Calculated properties

[DFT-r2SCAN] Ba3CaSi2O8 (P-3m1): formation energy = -3.29 eV per atom
[DFT-r2SCAN] Sc3Cd2In (P4/mmm): density of states within about 0.2 eV of the Fermi level = 0.852 states/eV per atom, shear modulus (Hill average) = 31.99 GPa, Young's modulus (Hill average) = 83.89 GPa, elastic constant C11 = 89.54 GPa, elastic constant C12 = 65.06 GPa, elastic constant C13 = 67.47 GPa
[r2SCAN+rVV10 and r2SCAN] Au2In2Se3S (C2, no. 5) (remark: signs depend on the cell's orientation): piezoelectric stress coefficient (e14) = 0.11 C/m², piezoelectric stress coefficient (e16) = 0.18 C/m², piezoelectric stress coefficient (e21) = 0.03 C/m², piezoelectric stress coefficient (e22) = -0.04 C/m², piezoelectric stress coefficient (e23) = -0.15 C/m², piezoelectric stress coefficient (e25) = 0.03 C/m²
[r2SCAN with HSE06 band edges] Cu2ScInO4 (P-3m1, no. 164), tin-on-indium substitution (remark: further charges may be stable): transition level above valence band (+1/0) = 2.04 eV, transition level below conduction band (+1/0) = 0.07 eV
[DFT-PBEsol] SrTiN2 (P4/nmm), (100) surface, 17.3 Å film: surface energy = 1.33 J/m²
[DFT-r2SCAN] TiPt (Cmcm): mean interband ε2 from 800 to 2500 nm = 42
[r2SCAN+rVV10] Ba2N (R-3m, no. 166): mean phonon frequency (Ba) = 83 cm-1, mean phonon frequency (N) = 234 cm-1
[DFT-r2SCAN] Sc3Ga4 (I4/mmm, no. 139): mean Bader basin volume (Sc) = 12.3 Å³, mean Bader basin volume (Ga) = 24.1 Å³
[r2SCAN+rVV10] PuAuBi2 (P4/nmm, no. 129): states at Fermi level with spin-orbit coupling = 0.83 per eV per atom
[DFT-PBEsol] Rb4LiH5 (R-3m, no. 166): lowest optical phonon at the zone centre (negative if imaginary) = -228.0 cm⁻¹, mean electronic relative permittivity = 3.203, long-wavelength refractive index (mean over directions) = 1.790, birefringence (extraordinary less ordinary index) = -0.009
[DFT-PBEsol] 3C-SiC (F-43m, no. 216): formation energy = -0.27 eV per atom; vs experimental value: formation enthalpy = -66.9 kJ/mol (3C, 300 K)
[HSEsol] KAg15Cd8Si8Se24S8 (P1, no. 1), spin polarisation off: volume = 24.3 Å³ per atom
[r2SCAN+rVV10] Pb2Bi2Se2S3 (P-3m1): calculated least direct gap = 0.67 eV, calculated band gap with spin-orbit coupling = 0.13 eV
[DFT-r2SCAN] In2ScAl5N8 (Cm, no. 8): density = 4.488 g/cm³, mean distance to the nearest neighbour = 1.932 Å, lattice constant a = 11.93 Å, lattice constant b = 3.248 Å, lattice constant c = 11.39 Å, β of the conventional cell = 119.0 °
[r2SCAN with HSE06 band edges] HgZnS2 (P-4m2, no. 115), interstitial sulfur, in the growth limit that most favours this defect: formation energy with Fermi level in mid gap = 1.61 eV
[HSE06+SOC] BaPt(SO4)2 (C2/m, no. 12), hole transport (remark: The holes are so heavy that they may hop rather than move in bands, which the calculation assumes): Seebeck coefficient at 900 K (doping 1e+18 per cm³) = 800 μV/K, Seebeck coefficient at 900 K (doping 1e+19 per cm³) = 602 μV/K, Seebeck coefficient at 900 K (doping 1e+20 per cm³) = 403 μV/K, Seebeck coefficient at 900 K (doping 1e+21 per cm³) = 201 μV/K